HISS predicts that rhombohedral Au3Sr2Ge (space group R-3m, #166) has a cell volume (hexagonal axes) of 411.7 Å³ and a number of formula units Z of 3.

DFT-r2SCAN gives orthorhombic ScCuS2 (space group Pnma, #62) a cell volume (16 atoms) of 290.7 Å³.

MACE-MPA-0 (machine-learned potential) gives cubic ScFeLa2Se6 (space group Fm-3m, #225) a cell volume of 950.8 Å³, a number of formula units Z of 4 and a volume per atom of 23.77 Å³.

vdW-DF-cx predicts that CdMg3S2Te2 (space group R3m) has a cell volume (hexagonal axes) of 681.3 Å³, a number of formula units Z of 3 and a volume per atom of 28.39 Å³.